First-principles data

## LiO2Cl (C2/c, no. 15)
r2SCAN meta-GGA results
minimum optical phonon frequency ω_min at the Γ point (imaginary modes negative): 103.8 cm-1
⟨ε_∞⟩: 2.974
static refractive index n(0) averaged over directions: 1.724

## Ag2Cu4Y3 (C2/m, no. 12)
r2SCAN meta-GGA results
cell volume per atom: 19.4 A^3/atom

## ordered CuBSe0.5S1.5 (C2, no. 5), Vac_S center, Wyck. 4c, x/a = 0.25, y/b = 0.77, z/c = 0.31
r2SCAN with HSE06 band edges results
remark: further charges may be stable
ZPL position for hole capture by a center of charge -1: 1.59 eV
d_FC (hole capture, initial charge state -1): 0.15 eV
average phonon energy ⟨ħω⟩ for hole trapping at a defect of charge -1: 49 meV
lower-bound estimate of the Huang–Rhys parameter S for hole trapping in charge state -1: 3.0
classical barrier height E_b for nonradiative h⁺ capture at q = -1: 3.56 eV
luminescence peak if a centre of charge -1 captures a hole radiatively: 1.44 eV

## wurtsalt ZrZnN2 (P3m1, no. 156)
HSE06 hybrid DFT results
theoretical energy band gap: 3.25 eV

## GeSe2O6 (P2_1/c, no. 14)
r2SCAN meta-GGA results
ratio of bulk modulus to shear modulus: 1.51
speed of sound (longitudinal): 4.42 km s⁻¹
shear wave velocity: 2.62 km s⁻¹
average sound velocity: 2.90 km s⁻¹
T_Debye: 357 K
lower limit of lattice thermal conductivity: 0.92 W/(m·K)

## BiScO3 (Cc, no. 9), -3% biaxial strain parallel to (001)
DFT (PBEsol) results
minimum optical phonon frequency ω_min at the Γ point (imaginary modes negative): 10.78 cm-1

## Ca2Sc2O5/4H-SiC interface
r2SCAN with hybrid band edges results
remark: a learned potential made the glass
band offset VBM(4H-SiC) − VBM(Ca2Sc2O5): 2.24 eV

## Ce2Re2Si2C (C2/m)
r2SCAN meta-GGA results
worst-axis resistivity scaling figure of merit ρ_0 × λ: 61.3 ×10⁻¹⁶ Ω m²

## AgZnPS4 (Pna21), N on S's site, site 4a at 0.11 0.75 0.33
r2SCAN with HSE06 band edges results
remark: further charges may be stable
(-/0) defect level above the top of the valence band: 0.77 eV
(-/0) defect level below the bottom of the conduction band: 2.63 eV

## AlRu2Sc6 (Immm, no. 71)
r2SCAN meta-GGA results
DOS(E_F): 0.75 per eV per atom

## ordered K1.5Na0.5FeO4 (P-3m1, no. 164), Mn_Fe center, substituted fraction x = 1/4
HSE06 hybrid DFT results
remark: doubtful
theoretical width of the largest electronic gap close to E_F: 2.204 eV

## Bi3SbTe6 (P21/m)
r2SCAN+rVV10 results
Bi 6s orbital occupancy per atom: 2.0
occupied Bi 6s band centre relative to the VBM: -10.67 eV
Bi 6p orbital occupancy per atom: 2.6
Sb 5s orbital occupancy per atom: 1.9
occupied Sb 5s band centre relative to the VBM: -8.88 eV
Sb 5p orbital occupancy per atom: 2.8